Task: estimate the r²SCAN result for W₂Ir₂ZrHf [Imm2, No. 44].
Answer: cell volume 209.3 Å³ and number of formula units Z 2

Task: estimate the PBEsol result for BaSrTi2O6 [Fm-3m].
Answer: unit-cell volume (40 atoms) 490.2 Å³

Q: What does LDA give for CdNbI₄ [C2/m, No. 12]?
A: The cell volume V is 375.9 Å³ and the number of atoms in the cell is 12.

Task: estimate the PBEsol result for CaCsBr₃ [P6₃/mmc, No. 194].
Answer: volume of the conventional unit cell 363.2 Å³ and number of formula units Z 2

Q: What does PET-OMat-S (machine-learned potential) give for YHfPt4Si2 [P-6m2]?
A: The unit-cell volume (Z = 1) is 140.5 Å³ and the volume per atom is 17.57 Å³.

Q: What does r²SCAN give for AuPd₃Fe [C2/c, No. 15]?
A: The volume of the unit cell (Z = 4) is 300.4 Å³.

Q: What does GAM give for Pt₆Zr₂B [Fm-3m, No. 225]?
A: The unit cell volume is 573.8 Å³ and the number of formula units Z is 4.

Q: What does PBE+D3(BJ) give for WSeTe [P3m1, No. 156]?
A: The cell volume is 262.5 Å³ and the number of formula units Z is 4.

Task: estimate the PBE result for Ba₂SbTaO₆ [Fm-3m, No. 225].
Answer: cell volume V 630.8 Å³, number of formula units Z 4 and volume per atom 15.77 Å³

Task: estimate the rMS-RPBEl result for L10 RhV.
Answer: unit cell volume (Z = 1) 26.94 Å³

Q: What does LDA give for Cu2Ga2SSe3 [C2]?
A: The unit cell volume is 323.9 Å³, the number of formula units Z is 2 and the volume per atom is 20.24 Å³.

Task: estimate the HSE06 result for Y4Ti4Pb3Ge [I4mm] (remark: doubtful).
Answer: cell volume V (24 atoms) 570.5 Å³ and volume per atom 23.77 Å³

Q: What does r2SCAN+rVV10 give for AlSiTe [R-3m, No. 166]?
A: The volume of the unit cell (hexagonal axes, Z = 6) is 488.5 Å³.

Task: estimate the MACE-MPA-0 (machine-learned potential) result for PbSnW₆ [Pm-3, No. 200].
Answer: conventional cell volume 135.7 Å³, number of atoms in the cell 8 and volume per atom 16.96 Å³

Task: estimate the PBEsol result for Mg₂LiNS [P4/mmm, No. 123].
Answer: unit cell volume 66.63 Å³, number of atoms in the cell 5 and volume per atom 13.33 Å³

Q: What does PBEsol give for Ba₄K₄AsP₃ [P-43m, No. 215]?
A: The unit cell volume is 435.2 Å³, the number of formula units Z is 1 and the volume per atom is 36.26 Å³.

Task: estimate the PBEsol result for Al₁₂Fe₇ [P-1, No. 2].
Answer: unit cell volume (Z = 1) 248.7 Å³

Q: What does r²SCAN give for AgCu₇ [P-6m2, No. 187]?
A: The volume of the unit cell (Z = 1) is 98.21 Å³ and the volume per atom is 12.28 Å³.

Task: estimate the r²SCAN result for Co8Sn [I4/mmm].
Answer: unit cell volume 213.3 Å³ and number of formula units Z 2

Q: What does r2SCAN+D3(BJ)-ATM give for Ta4Ru [I4/m]?
A: The volume of the conventional unit cell (Z = 2) is 169.0 Å³.

Q: What does r2SCAN+rVV10 give for GeSi3C4 [P-43m]?
A: The unit cell volume is 85.36 Å³ and the number of atoms in the cell is 8.

Q: What does PBEsol give for AlScCu₂Cl₈ [C2, No. 5] (remark: doubtful: it relaxed to a cell whose proportions differ from the given one's by over 8%)?
A: The volume of the conventional unit cell is 606.3 Å³, the number of atoms in the cell is 24 and the volume per atom is 25.26 Å³.

Q: What does PBE give for Co₂YB₂ [I4/mmm, No. 139]?
A: The volume of the conventional unit cell (Z = 2) is 118.6 Å³ and the volume per atom is 11.86 Å³.

Task: estimate the PBEsol result for MoVC [P3m1].
Answer: unit cell volume 34.27 Å³ and number of atoms in the cell 3